First-principles data

At the r2SCAN with spin–orbit coupling level, Ba6TeSe2S3 in C2/m shows a Seebeck coefficient at zero doping and T = 900 K of -588 μV/K. According to r2SCAN with spin–orbit coupling, B1 Se3 Tl3 in P2_1/m (remark: The undoped crystal's own electrons and holes change the coefficient by 10 μV/K or more up to 10¹⁸ per cm³ at 900 K, and the second set's often at heavier doping and lower temperature too. Those values hang on the gap, and on giving electrons and holes the same relaxation time. r2SCAN usually makes a gap too narrow. HSE06 gives these bands a gap of 1.10 eV) has an undoped Seebeck coefficient along the best-conducting direction at 600 K of -267 μV/K, an undoped Seebeck coefficient along the best-conducting direction at 900 K of -245 μV/K, an undoped Seebeck coefficient along the second-best conducting direction at 600 K of 259 μV/K, an undoped Seebeck coefficient along the second-best conducting direction at 900 K of 154 μV/K, an undoped Seebeck coefficient along the third-best conducting direction at 600 K of -415 μV/K and an undoped Seebeck coefficient along the third-best conducting direction at 900 K of -282 μV/K. At the r2SCAN with spin–orbit coupling level, Cd1 Cu2 S2 Se2 Sn1 in Fmm2 (remark: The undoped crystal's own electrons and holes change the coefficient by 10 μV/K or more up to 10¹⁸ per cm³ at 300 K, up to 10¹⁹ at 600 K and up to 10²⁰ at 900 K, and the second set's often at heavier doping and lower temperature too. Those values, of which some even have their sign reversed, hang on the gap, and on giving electrons and holes the same relaxation time. r2SCAN usually makes a gap too narrow. HSE06 gives these bands a gap of 0.82 eV) shows a Seebeck coefficient at zero doping and T = 300 K of -241 μV/K, a Seebeck coefficient at zero doping and T = 600 K of -116 μV/K and a Seebeck coefficient at zero doping and T = 900 K of -82 μV/K. At the HSE06 with spin–orbit coupling level, Nb2 Ni1 S4 Se2 in C2/m shows a Seebeck coefficient at zero doping and T = 900 K of -6 μV/K. At the r2SCAN with spin–orbit coupling level, defect chalcopyrite HgGa2Se4 shows a Seebeck coefficient along a at zero doping and T = 900 K of -594 μV/K and a thermopower S (undoped, c direction, 900 K) of -482 μV/K. According to r2SCAN with spin–orbit coupling, Bi3 S6 Sc1 in P2_1/m (remark: The undoped crystal's own electrons and holes change the coefficient by 10 μV/K or more up to 10¹⁹ per cm³ at 900 K, and the second set's often at heavier doping and lower temperature too. Those values hang on the gap, and on giving electrons and holes the same relaxation time. r2SCAN usually makes a gap too narrow. HSE06 gives these bands a gap of 1.07 eV) has a Seebeck coefficient at zero doping and T = 600 K of -170 μV/K and a Seebeck coefficient at zero doping and T = 900 K of -114 μV/K. At the HSE06 with spin–orbit coupling level, CuScS2 in P3m1 shows a Seebeck coefficient at zero doping and T = 900 K of 73 μV/K. At the r2SCAN with spin–orbit coupling level, Li2 Si1 in R-3m (remark: The undoped crystal's own electrons and holes change the coefficient by 10 μV/K or more up to 10²¹ per cm³ at 300 K, up to 10²¹ at 600 K and up to 10²¹ at 900 K, and the second set's often at heavier doping and lower temperature too. Those values, of which some even have their sign reversed, hang on the overlap, and on giving electrons and holes the same relaxation time. r2SCAN can close a real gap. HSE06 gives these bands no gap) shows a Seebeck coefficient along a at zero doping and T = 300 K of -2 μV/K, a Seebeck coefficient along a at zero doping and T = 600 K of -5 μV/K, a Seebeck coefficient along a at zero doping and T = 900 K of -7 μV/K, a thermopower S (undoped, c direction, 300 K) of -5 μV/K, a thermopower S (undoped, c direction, 600 K) of -10 μV/K and a thermopower S (undoped, c direction, 900 K) of -15 μV/K. According to r2SCAN with spin–orbit coupling, ZrGeTe4 in Cmc21 (remark: The undoped crystal's own electrons and holes change the coefficient by 10 μV/K or more up to 10¹⁹ per cm³ at 600 K and up to 10¹⁹ at 900 K, and the second set's often at heavier doping and lower temperature too. Those values, of which some even have their sign reversed, hang on the gap, and on giving electrons and holes the same relaxation time. r2SCAN usually makes a gap too narrow. HSE06 gives these bands a gap of 0.62 eV) has a thermopower S (undoped, c direction, 300 K) of 174 μV/K and a thermopower S (undoped, c direction, 600 K) of 64 μV/K. At the r2SCAN with spin–orbit coupling level, C in R-3m (remark: The undoped crystal's own electrons and holes change the coefficient by 10 μV/K or more up to 10²⁰ per cm³ at 300 K, up to 10²⁰ at 600 K and up to 10²⁰ at 900 K, and the second set's often at heavier doping and lower temperature too. Those values, of which some even have their sign reversed, hang on the overlap, and on giving electrons and holes the same relaxation time. r2SCAN can close a real gap. HSE06 gives these bands no gap) shows a Seebeck coefficient along a at zero doping and T = 300 K of -5 μV/K, a Seebeck coefficient along a at zero doping and T = 600 K of -5 μV/K, a Seebeck coefficient along a at zero doping and T = 900 K of -3 μV/K, a thermopower S (undoped, c direction, 300 K) of 13 μV/K, a thermopower S (undoped, c direction, 600 K) of 19 μV/K and a thermopower S (undoped, c direction, 900 K) of 26 μV/K. According to r2SCAN with spin–orbit coupling, P4 Sr3 in Fdd2 (remark: The undoped crystal's own electrons and holes change the coefficient by 10 μV/K or more up to 10¹⁸ per cm³ at 900 K, and the second set's often at heavier doping and lower temperature too. Those values hang on the gap, and on giving electrons and holes the same relaxation time. r2SCAN usually makes a gap too narrow. HSE06 gives these bands a gap of 1.49 eV) has a Seebeck coefficient at zero doping and T = 600 K of -450 μV/K and a Seebeck coefficient at zero doping and T = 900 K of -349 μV/K. At the r2SCAN with spin–orbit coupling level, S2 Sn1 in R-3m shows a Seebeck coefficient at zero doping and T = 900 K of -452 μV/K. According to HSE06 with spin–orbit coupling, Al2GeS in I-42d has a Seebeck coefficient along a at zero doping and T = 900 K of -568 μV/K and a thermopower S (undoped, c direction, 900 K) of -487 μV/K. According to r2SCAN with spin–orbit coupling, Hf1 Mg2 N4 Ti1 in P2/m (remark: The undoped crystal's own electrons and holes change the coefficient by 10 μV/K or more up to 10¹⁸ per cm³ at 900 K, and the second set's often at heavier doping and lower temperature too. Those values hang on the gap, and on giving electrons and holes the same relaxation time. r2SCAN usually makes a gap too narrow. HSE06 gives these bands a gap of 1.54 eV) has a Seebeck coefficient at zero doping and T = 600 K of -144 μV/K and a Seebeck coefficient at zero doping and T = 900 K of -116 μV/K. According to r2SCAN with spin–orbit coupling, Cu3GaAl2Se6 in C2 (remark: The undoped crystal's own electrons and holes change the coefficient by 10 μV/K or more up to 10¹⁸ per cm³ at 900 K, and the second set's often at heavier doping and lower temperature too. Those values hang on the gap, and on giving electrons and holes the same relaxation time. r2SCAN usually makes a gap too narrow. HSE06 gives these bands a gap of 1.87 eV) has an undoped Seebeck coefficient along the best-conducting direction at 600 K of -665 μV/K, an undoped Seebeck coefficient along the best-conducting direction at 900 K of -465 μV/K, an undoped Seebeck coefficient along the second-best conducting direction at 600 K of -708 μV/K, an undoped Seebeck coefficient along the second-best conducting direction at 900 K of -483 μV/K, an undoped Seebeck coefficient along the third-best conducting direction at 600 K of -734 μV/K and an undoped Seebeck coefficient along the third-best conducting direction at 900 K of -494 μV/K. According to r2SCAN with spin–orbit coupling, As2 Ge1 Te4 in R-3m (remark: The undoped crystal's own electrons and holes change the coefficient by 10 μV/K or more up to 10¹⁸ per cm³ at 300 K, up to 10¹⁹ at 600 K and up to 10²⁰ at 900 K, and the second set's often at heavier doping and lower temperature too. Those values, of which some even have their sign reversed, hang on the gap, and on giving electrons and holes the same relaxation time. r2SCAN usually makes a gap too narrow. HSE06 gives these bands a gap of 0.31 eV) has a thermopower S (undoped, c direction, 300 K) of 230 μV/K and a thermopower S (undoped, c direction, 600 K) of 148 μV/K. According to r2SCAN with spin–orbit coupling, Ag2 Hg1 S1 Se3 Sn1 in Cm (remark: The undoped crystal's own electrons and holes change the coefficient by 10 μV/K or more up to 10¹⁸ per cm³ at 300 K, up to 10¹⁹ at 600 K and up to 10²⁰ at 900 K, and the second set's often at heavier doping and lower temperature too. Those values, of which some even have their sign reversed, hang on the gap, and on giving electrons and holes the same relaxation time. r2SCAN usually makes a gap too narrow. HSE06 gives these bands a gap of 0.57 eV) has an undoped Seebeck coefficient along the best-conducting direction at 300 K of -173 μV/K, an undoped Seebeck coefficient along the best-conducting direction at 600 K of -98 μV/K, an undoped Seebeck coefficient along the best-conducting direction at 900 K of -74 μV/K, an undoped Seebeck coefficient along the second-best conducting direction at 300 K of -177 μV/K, an undoped Seebeck coefficient along the second-best conducting direction at 600 K of -84 μV/K and an undoped Seebeck coefficient along the second-best conducting direction at 900 K of -56 μV/K. At the HSE06 with spin–orbit coupling level, 3R-MoSeS in R3m shows a Seebeck coefficient at zero doping and T = 900 K of -81 μV/K. At the r2SCAN with spin–orbit coupling level, N1 V1 in I4_1md (remark: The undoped crystal's own electrons and holes change the coefficient by 10 μV/K or more up to 10¹⁹ per cm³ at 300 K, up to 10²⁰ at 600 K and up to 10²⁰ at 900 K, and the second set's often at heavier doping and lower temperature too. Those values hang on the gap, and on giving electrons and holes the same relaxation time. r2SCAN usually makes a gap too narrow. HSE06 gives these bands a gap of 0.34 eV) shows a Seebeck coefficient along a at zero doping and T = 300 K of 114 μV/K, a Seebeck coefficient along a at zero doping and T = 600 K of 58 μV/K, a Seebeck coefficient along a at zero doping and T = 900 K of 42 μV/K, a thermopower S (undoped, c direction, 300 K) of -11 μV/K, a thermopower S (undoped, c direction, 600 K) of -3 μV/K and a thermopower S (undoped, c direction, 900 K) of 4 μV/K. According to r2SCAN with spin–orbit coupling, Cu1 Ga1 S2 in Pmn2_1 (remark: The undoped crystal's own electrons and holes change the coefficient by 10 μV/K or more up to 10¹⁹ per cm³ at 300 K, up to 10²⁰ at 600 K and up to 10²⁰ at 900 K, and the second set's often at heavier doping and lower temperature too. Those values, of which some even have their sign reversed, hang on the gap, and on giving electrons and holes the same relaxation time. r2SCAN can close a real gap. HSE06 gives these bands a gap of 0.73 eV) has a Seebeck coefficient along a at zero doping and T = 300 K of 12 μV/K, a Seebeck coefficient along a at zero doping and T = 600 K of 34 μV/K, a Seebeck coefficient along a at zero doping and T = 900 K of 23 μV/K, an undoped b-axis Seebeck coefficient at 300 K of -128 μV/K, an undoped b-axis Seebeck coefficient at 600 K of -135 μV/K and an undoped b-axis Seebeck coefficient at 900 K of -140 μV/K. At the r2SCAN with spin–orbit coupling level, In3 S6 Sb1 in P2_1/m shows an undoped Seebeck coefficient along the best-conducting direction at 900 K of -675 μV/K, an undoped Seebeck coefficient along the second-best conducting direction at 900 K of -406 μV/K and an undoped Seebeck coefficient along the third-best conducting direction at 900 K of -648 μV/K. According to r2SCAN with spin–orbit coupling, Al1 Bi2 Li1 Rb2 in Ibam (remark: The undoped crystal's own electrons and holes change the coefficient by 10 μV/K or more up to 10¹⁸ per cm³ at 600 K and up to 10¹⁹ at 900 K, and the second set's often at heavier doping and lower temperature too. Those values hang on the gap, and on giving electrons and holes the same relaxation time. r2SCAN usually makes a gap too narrow. HSE06 gives these bands a gap of 0.55 eV) has a thermopower S (undoped, c direction, 300 K) of -383 μV/K and a thermopower S (undoped, c direction, 900 K) of -35 μV/K. According to HSE06 with spin–orbit coupling, RhSb2 in P21/c has an undoped Seebeck coefficient along the best-conducting direction at 300 K of 19 μV/K, an undoped Seebeck coefficient along the best-conducting direction at 600 K of 12 μV/K, an undoped Seebeck coefficient along the best-conducting direction at 900 K of -21 μV/K, an undoped Seebeck coefficient along the second-best conducting direction at 300 K of -19 μV/K, an undoped Seebeck coefficient along the second-best conducting direction at 600 K of -43 μV/K and an undoped Seebeck coefficient along the second-best conducting direction at 900 K of -2 μV/K. According to HSE06 with spin–orbit coupling, Ni1 Ru1 Sb2 Zr2 in I-42d has a Seebeck coefficient along a at zero doping and T = 600 K of -135 μV/K, a Seebeck coefficient along a at zero doping and T = 900 K of -132 μV/K, a thermopower S (undoped, c direction, 600 K) of 188 μV/K and a thermopower S (undoped, c direction, 900 K) of 102 μV/K.